r²SCAN+rVV10 run on Ba3 P4 W1 in Pbca, #61 finished: field gradient Vzz (W) = 3.74 ×10²¹ V/m², field gradient's asymmetry (W) = 0.49
PET-OMAD-S (machine-learned potential) run on Ti3Pt4Si4 in C2/m, As substituting for Si (next to 6 Pt and 3 Ti), 1 in 12 finished: substitution energy = 1.6 eV
PBEsol run on Al1 Ba2 O6 Ta1 in Fm-3m, #225, under an applied pressure of 5 GPa (remark: without LO-TO splitting) finished: highest zone-center phonon = 812 cm-1
r2SCAN run on As4 Ba2 Pd3 Rh1 in P-4m2, #115 finished: states at the Fermi level per eV per atom of its element (Ba 5d) = 0.42, states at the Fermi level per eV per atom of its element (Rh 4d) = 1.11, states at the Fermi level per eV per atom of its element (Pd 4d) = 0.37, states at the Fermi level per eV per atom of its element (As 4s) = 0.048, states at the Fermi level per eV per atom of its element (As 4p) = 0.53
r²SCAN+rVV10 run on C19H13ClO2 in P2_1, #4 finished: electron mass (along b) = 7.0 m_e, electron mass (at 15° from c) = 27 m_e
r2SCAN run on Mn1 Pt3 Sb8 in R-3, #148 finished: bulk modulus = 96 GPa
r²SCAN+rVV10 run on C16H24Cl4CuN2 in C2, #5 finished: field gradient Vzz (N) = 1.95 ×10²¹ V/m², field gradient's asymmetry (N) = 0.25, quadrupole coupling size (N) = 0.965 MHz, highest NQR line (N) = 0.785 MHz, field gradient Vzz (Cu) = -10.3 ×10²¹ V/m², field gradient's asymmetry (Cu) = 0.00
r2SCAN run on SrPd2Al in P63/mmc (remark: metallic, and in good metals electrons carry most of the heat) finished: electronic thermal conductivity by Wiedemann Franz at 300 K = 68 W/(m K), bulk over shear modulus = 2.27, longitudinal sound speed = 3.96 km/s, transverse sound speed = 2.09 km/s, mean sound speed = 2.33 km/s, Debye temperature = 248 K, minimum lattice thermal conductivity = 0.58 W/(m K)